CsF₄Fe in P4/nmm; PBEsol+SOC (remark: not the ground state); largest spin moment on one atom 4.173 μB; largest orbital moment on one atom, in size 0.012 μB
NbBe12 in I4/mmm; r2SCAN meta-GGA; bulk modulus 137 GPa; vs observed: bulk modulus 177 GPa (D2b)
Nb₂SbTe₆Ti in Fmm2; r2SCAN+rVV10; formation energy -0.56 eV/atom
AsBiORu in P4/nmm; r2SCAN meta-GGA; mean Bader charge (Ru) -0.12 e; mean Bader charge (Bi) 1.69 e; mean Bader charge (As) -0.33 e; mean Bader charge (O) -1.24 e
Sc6RhCu2 in Immm; r2SCAN meta-GGA; states at the Fermi level 0.78 per eV per atom
N₁₂OP₆Zn₄ in I4̄3m, n-type carriers; HSE06 + SOC; highest power factor over relaxation time (300 K) 9.7 ×10¹⁰ W/(m K² s); highest power factor over relaxation time (600 K) 16 ×10¹⁰ W/(m K² s); highest power factor over relaxation time (900 K) 17 ×10¹⁰ W/(m K² s)
Ag₆SbZn in P4/mmm; r2SCAN meta-GGA; formation energy 0.04 eV/atom
Ga₃Ir₂La₂ in C2/m; r2SCAN meta-GGA; mean Bader charge (La) 1.43 e; mean Bader charge (Ir) -1.51 e; mean Bader charge (Ga) 0.05 e
film of Au₃In on InGaAs₂(110); r2SCAN with HSE06 band edges (remark: this method failed its lab check); electron barrier 0.14 eV; hole barrier 0.37 eV
CoFe₆Ir in Cmmm; r2SCAN + SOC; orbital moments (spins along c, Co) 0.064 μB
NiInSe2 in Cc; r2SCAN meta-GGA; mean Bader charge (Ni) 0.43 e; mean Bader charge (In) 1.04 e; mean Bader charge (Se) -0.73 e
Ca2NbN3 in C2/c, -2% biaxial strain in the (010) plane; HSE06 hybrid DFT; theoretical smallest direct gap 3.423 eV
C12H24MnN6O2S4 in P21/c, at 4 GPa; PBEsol+SOC; net magnetic moment 0.10 μB/atom
BaMgN₃Ta in Cmcm; r2SCAN meta-GGA (remark: elastically unstable); density 7.26 g/cm³
PtSSe in C2/m, (100) plane strained biaxially by +2.4%, remaining dimensions unchanged; optPBE-vdW; theoretical band gap 0.61 eV
AgAlS₂ in P3m1, Co at the Ag position (Co_Ag), sublattice concentration 1/9; GGA-PBEsol; substitution energy 1.35 eV
Cu₂O₂₄P₆TeV₃ in P1; r2SCAN+U; formation energy -2.18 eV/atom
Bi3TeS2 in P-3m1, (0001) surface; r2SCAN+rVV10; work function 5.27 eV
Sr₀.₅Y₀.₅B₆ in Pm3̄m, random solid solution; r2SCAN meta-GGA; volume 10.1 Å³/atom
Be₂K₂O₁₁Si₃Zn₂ in Imma; r2SCAN meta-GGA; electron Frohlich coupling 2.70; electron polaron binding 171 meV; electron polaron mass 0.93 m_e; mean longitudinal polar phonon 61 meV
a-Ta₆₁Zr₂₆N₁₃; r2SCAN meta-GGA (remark: a learned potential made the glass; some cells are partly ordered; not converged); thermopower at 300 K 2.5 μV/K
Ni2In-type F₂Sr; r2SCAN meta-GGA; hole mass (in the ab plane) 12 m_e; hole mass (along c) 1.1 m_e
PrPd2Si2 in I4/mmm, (001) surface, ending in Si over 2 Pd; r2SCAN meta-GGA; work function 4.70 eV
IrNi₂PdSi₂ in P4mm, Ge at the Si position (Ge_Si) (next to 1 Ir, 4 Ni and 4 Pd), sublattice concentration 1/8; HSE06 hybrid DFT; density of states within about 0.4 eV of the Fermi level 0.269 states/eV per atom
hexagonal C(0001) with a hexagonal Ti₂AlC(0001) overlayer; r2SCAN+rVV10; work of separation 2.36 J/m²; shortest distance across 2.20 Å; contact potential 0.513 eV
CoEr₄Mg in F4̄3m, (1 1 1) slab, spin-restricted; r2SCAN meta-GGA; surface energy 1.07 J/m2
BCaRh₂Zn₂ in P4/mmm; r2SCAN meta-GGA; formation energy -0.54 eV/atom
N₂NaNp in C2/m; r2SCAN meta-GGA; energy above hull 0.0 meV/atom; cohesive energy 4.91 eV/atom; density 7.90 g/cm³; formation energy with spin-orbit coupling -1.176 eV/atom
Mg3P2 in Ia-3, Li on Mg's site, in the growth that favours it most; r2SCAN with HSE06 band edges (remark: further charges may be stable); formation energy with Fermi level in mid gap 0.77 eV
CaRh2Si2 in I4/mmm, electrons; HSE06 + SOC; Seebeck coefficient at 900 K (doping 1e+18 per cm³) 3 μV/K; Seebeck coefficient at 900 K (doping 1e+19 per cm³) 3 μV/K; Seebeck coefficient at 900 K (doping 1e+20 per cm³) 3 μV/K; Seebeck coefficient at 900 K (doping 1e+21 per cm³) 4 μV/K
Cu₂InPt₅ in Pbam; r2SCAN meta-GGA; formation energy -0.26 eV/atom
Ag₃Pd₅ in Cm; GGA-PBEsol; volume 15.3 Å³/atom